DFT results

| Compound | Space group | Theory | Result |
|---|---|---|---|
| WMoSeSTe2 | P3m1 | rev-vdW-DF2 | unit cell volume 264.0 Å³; number of formula units Z 2 |
| Mg4La | I4/m | DFT-LDA | unit cell volume 245.4 Å³; number of formula units Z 2 |
| Gd4FeGa6Ge6 | Im-3m | PBE+U | unit cell volume 651.4 Å³; number of atoms in the cell 34 |
| orthorhombic calcium stannate | - | revPBE+D3 | unit cell volume (Z = 4) 251.0 Å³ |
| Zr4SnC3 | P63/mmc | r2SCAN meta-GGA | unit cell volume 249.4 Å³; number of atoms in the cell 16; volume per atom 15.59 Å³ |
| TiP-type hafnium phosphide | - | r2SCAN meta-GGA | unit cell volume 143.7 Å³; number of formula units Z 4 |
| Sc2In4O9 | P-3c1 | HSE06 hybrid DFT | unit cell volume (30 atoms) 370.5 Å³; volume per atom 12.35 Å³ |
| Ru3Al2B2 | Cmmm | r2SCAN meta-GGA | unit cell volume 155.7 Å³; number of atoms in the cell 14 |
| Hf8Ni4As3P | Cm | r2SCAN meta-GGA | unit cell volume 537.7 Å³; number of atoms in the cell 32 |
| wurtzite mercury selenide | - | CHGNet 0.3.0 (machine-learned potential) | unit cell volume (Z = 2) 123.3 Å³ |
| defect chalcopyrite cadmium indium selenide | I-4 | MACE-MPA-0+D3(BJ) (machine-learned potential) | unit cell volume (Z = 2) 402.3 Å³ |
| CoRh2Te4 | C2/m | DFT (PBE) | unit cell volume (Z = 2) 303.4 Å³; volume per atom 21.67 Å³ |